* SrCrNiP₂ (F222): PBEsol conventional cell volume (20 atoms) 333.8 Å³, volume per atom 16.69 Å³
* NiOsSi (P-62m): r2SCAN unit cell volume 107.4 Å³, number of atoms in the cell 9
* La₂Ni₃SnGe₄ (P-4m2): r2SCAN cell volume V (10 atoms) 185.1 Å³
* Ga₄AlSb₃As₂ (Imm2): SevenNet-0 (machine-learned potential) cell volume 548.8 Å³, number of atoms in the cell 20
* KCrSn2O6 (P2/m): r²SCAN+U unit cell volume (20 atoms) 302.0 Å³
* NaAgCl₂ (R-3m): r2SCAN conventional cell volume (hexagonal axes) 259.4 Å³, number of formula units Z 3, volume per atom 21.62 Å³
* In2GaN3 (Cm): PBE unit cell volume (Z = 4) 353.9 Å³, volume per atom 14.75 Å³
* Sr4CuCoN4 (C2/m): MACE-MPA-0 (machine-learned potential) unit cell volume 364.0 Å³, number of formula units Z 2
* Sn₂MnSe₃S₃ (Cm): r²SCAN+rVV10 volume of the unit cell 420.0 Å³, number of atoms in the cell 18, volume per atom 23.34 Å³
* NbN (Fm-3m): PBE cell volume V 87.25 Å³, number of formula units Z 4
* CdZnSSe (P-4m2): r2SCAN unit cell volume 191.5 Å³, number of formula units Z 2, volume per atom 23.93 Å³
* LaTeO₃F (P-1): r2SCAN unit-cell volume (12 atoms) 234.3 Å³